Computed values

LiGa (111) [Fd-3m]/CaUO4 (01-12) [R-3m] by r²SCAN+rVV10 → shortest film–substrate distance 1.83 Å, dipole potential step across the interface -1.30 eV
TbAs (100) [Fm-3m]/BaCeO3 (010) [Pnma] by r²SCAN+rVV10 → shortest film–substrate distance 2.24 Å, dipole potential step across the interface 1.92 eV
Au2O3 (100) [Fdd2]/SiO2 (110) [I-42d] by r²SCAN+rVV10 → shortest film–substrate distance 1.63 Å
CoPt (101) [P4/mmm]/BeO (10-10) [P6_3mc] by r²SCAN+rVV10 → shortest film–substrate distance 2.00 Å, dipole potential step across the interface 0.99 eV
Pnma Co2Si(001) on I4/mmm Ba2PbO4(112) by r²SCAN+rVV10 → shortest film–substrate distance 1.66 Å, dipole potential step across the interface 1.48 eV
ScNi2 (110) [Fd-3m]/La2SiO5 (100) [P2_1/c] by r²SCAN+rVV10 → shortest film–substrate distance 1.96 Å, dipole potential step across the interface 2.37 eV
PrMg (111) [Pm-3m]/Bi2Se3 (0001) [R-3m] by r²SCAN+rVV10 → shortest film–substrate distance 2.55 Å, dipole potential step across the interface -2.62 eV
TiAl3 (001) [I4/mmm]/SnF3 (100) [Fm-3m] by r²SCAN+rVV10 → shortest film–substrate distance 1.88 Å, dipole potential step across the interface -0.852 eV
CdS (100) [F-43m]/InGaAs2 (001) [P-4m2] [zincblende (100)], fit 4 by r²SCAN+rVV10 → shortest cross-interface distance d_min 2.56 Å
Fm-3m NaF(100) on Fd-3m Si(111), fit 3 by r²SCAN+rVV10 → shortest film–substrate distance 1.74 Å
Fm-3m Pt(100) on P4/nmm Bi2OS2(001) by r²SCAN+rVV10 → shortest film–substrate distance 2.31 Å, dipole potential step across the interface 1.37 eV
P43212 Y2Ge2O7(100) on R-3m RbLuSe2(0001) by r²SCAN+rVV10 → shortest film–substrate distance 2.72 Å
I4/mcm Ir3Si(110) on Cmc21 ZrGeTe4(010) by r²SCAN+rVV10 → shortest film–substrate distance 2.49 Å, dipole potential step across the interface 0.655 eV
Pm-3m LaB6(111) on Fd-3m ZnGa2O4(111) by r²SCAN+rVV10 → shortest film–substrate distance 1.59 Å, dipole potential step across the interface 2.11 eV
Fm-3m Pt(100) on Fm-3m MnO(100) by r²SCAN+rVV10 → shortest film–substrate distance 2.54 Å, dipole potential step across the interface 2.59 eV
MoN (11-20) [P6_3mc]/LiNbO2 (0001) [P6_3/mmc] by r²SCAN+rVV10 → shortest film–substrate distance 2.14 Å, dipole potential step across the interface 2.72 eV